First-principles data

- NiLaC$_{2}$ in Amm2, orthorhombic: PET-OMAD-S (machine-learned potential) (remark: without LO-TO splitting) highest Γ-point phonon frequency 1378 cm-1
- Sn$_{2}$O$_{5}$S in P$\bar{4}$2$_{1}$c, tetragonal: DFT (r2SCAN) (remark: without LO-TO splitting) highest Γ-point phonon frequency 1162 cm-1
- Zn$_{5}$S$_{2}$Se$_{2}$Te in R3m, rhombohedral, (10$\bar{1}$0) plane strained biaxially by +3%: MACE-MPA-0 (machine-learned potential) (remark: without LO-TO splitting) highest Γ-point phonon frequency 284 cm-1
- Al2Ge2O7 in C2/m: DFT (r2SCAN) (remark: has imaginary modes; without LO-TO splitting) highest Γ-point phonon frequency 1138 cm-1